DFT results

We ran r²SCAN on LaSb5O12 in R-3m and found that its C$_{V}$,m at 50 K is 56 J/(mol K), its C$_{V}$,m at 100 K is 146 J/(mol K), its C$_{V}$,m at 200 K is 272 J/(mol K), its C$_{V}$,m at 298 K is 340 J/(mol K), its C$_{V}$,m at 600 K is 414 J/(mol K) and its C$_{V}$,m at 1000 K is 436 J/(mol K). When cinnabar-type mercury telluride (HgTe) is calculated with r²SCAN+rVV10, the C$_{V}$,m at 50 K is 32.8 J/(mol K), the C$_{V}$,m at 100 K is 43.4 J/(mol K), the C$_{V}$,m at 200 K is 48.0 J/(mol K), the C$_{V}$,m at 298 K is 49.0 J/(mol K), the C$_{V}$,m at 600 K is 49.6 J/(mol K) and the C$_{V}$,m at 1000 K is 49.8 J/(mol K). Experiment gives HgTe (F-43m) a heat capacity of 53.8 J/(mol K) (300 K). When Ba$_{2}$SiSe$_{4}$ in P2$_{1}$/m is calculated with r²SCAN+rVV10, the C$_{V}$,m at 50 K is 79.8 J/(mol K), the C$_{V}$,m at 100 K is 124.6 J/(mol K), the C$_{V}$,m at 200 K is 154.0 J/(mol K), the C$_{V}$,m at 298 K is 163.8 J/(mol K), the C$_{V}$,m at 600 K is 171.5 J/(mol K) and the C$_{V}$,m at 1000 K is 173.6 J/(mol K). When trilithium heptaphosphide (Li3P7) in P2$_{1}$2$_{1}$2$_{1}$ is calculated with r²SCAN, the C$_{V}$,m at 50 K is 40 J/(mol K), the C$_{V}$,m at 100 K is 96 J/(mol K), the C$_{V}$,m at 200 K is 177 J/(mol K), the C$_{V}$,m at 298 K is 210 J/(mol K), the C$_{V}$,m at 600 K is 239 J/(mol K) and the C$_{V}$,m at 1000 K is 245 J/(mol K). We ran r²SCAN+U on γ-manganese oxyhydroxide (MnO(OH)) and found that its C$_{V}$,m at 50 K is 5.2 J/(mol K), its C$_{V}$,m at 100 K is 19.2 J/(mol K), its C$_{V}$,m at 200 K is 44.4 J/(mol K), its C$_{V}$,m at 298 K is 59.2 J/(mol K), its C$_{V}$,m at 600 K is 79.2 J/(mol K) and its C$_{V}$,m at 1000 K is 88.8 J/(mol K). As measured, MnO(OH) (P21/c) has a heat capacity of 64.8 J/(mol K) (manganite, 293 to 325 K). When CuCo4AlSe8 in F-43m is calculated with r²SCAN, the C$_{V}$,m at 50 K is 67 J/(mol K), the C$_{V}$,m at 100 K is 185 J/(mol K), the C$_{V}$,m at 200 K is 288 J/(mol K), the C$_{V}$,m at 298 K is 319 J/(mol K), the C$_{V}$,m at 600 K is 342 J/(mol K) and the C$_{V}$,m at 1000 K is 346 J/(mol K). When C$_{4}$H$_{6}$CuO$_{6}$ in P2$_{1}$/c is calculated with r²SCAN+rVV10, the C$_{V}$,m at 50 K is 37 J/(mol K), the C$_{V}$,m at 100 K is 83 J/(mol K), the C$_{V}$,m at 200 K is 141 J/(mol K), the C$_{V}$,m at 298 K is 184 J/(mol K), the C$_{V}$,m at 600 K is 280 J/(mol K) and the C$_{V}$,m at 1000 K is 343 J/(mol K). We ran r²SCAN on Zn$_{3}$Ga$_{2}$Se$_{6}$ in R3 and found that its C$_{V}$,m at 50 K is 92 J/(mol K), its C$_{V}$,m at 100 K is 182 J/(mol K), its C$_{V}$,m at 200 K is 243 J/(mol K), its C$_{V}$,m at 298 K is 260 J/(mol K), its C$_{V}$,m at 600 K is 271 J/(mol K) and its C$_{V}$,m at 1000 K is 273 J/(mol K). We ran r²SCAN+U on LiMn$_{3}$(HSeO$_{3}$)$_{6}$(SeO$_{3}$)$_{2}$ in R$\bar{3}$ and found that its C$_{V}$,m at 50 K is 151 J/(mol K), its C$_{V}$,m at 100 K is 328 J/(mol K), its C$_{V}$,m at 200 K is 559 J/(mol K), its C$_{V}$,m at 298 K is 697 J/(mol K), its C$_{V}$,m at 600 K is 886 J/(mol K) and its C$_{V}$,m at 1000 K is 966 J/(mol K). We ran r²SCAN on blue gold (AuIn$_{2}$) and found that its C$_{V}$,m at 50 K is 42.3 J/(mol K), its C$_{V}$,m at 100 K is 63.3 J/(mol K), its C$_{V}$,m at 200 K is 71.7 J/(mol K), its C$_{V}$,m at 298 K is 73.5 J/(mol K), its C$_{V}$,m at 600 K is 74.4 J/(mol K) and its C$_{V}$,m at 1000 K is 74.7 J/(mol K). We ran r²SCAN on Na$_{2}$SnTeO$_{6}$ in P2$_{1}$/c and found that its C$_{V}$,m at 50 K is 22 J/(mol K), its C$_{V}$,m at 100 K is 80 J/(mol K), its C$_{V}$,m at 200 K is 155 J/(mol K), its C$_{V}$,m at 298 K is 193 J/(mol K), its C$_{V}$,m at 600 K is 231 J/(mol K) and its C$_{V}$,m at 1000 K is 243 J/(mol K). When BaIn$_{2}$As$_{2}$ in P2/m is calculated with r²SCAN+rVV10, the C$_{V}$,m at 50 K is 56.0 J/(mol K), the C$_{V}$,m at 100 K is 95.5 J/(mol K), the C$_{V}$,m at 200 K is 116.0 J/(mol K), the C$_{V}$,m at 298 K is 120.5 J/(mol K), the C$_{V}$,m at 600 K is 123.5 J/(mol K) and the C$_{V}$,m at 1000 K is 124.5 J/(mol K).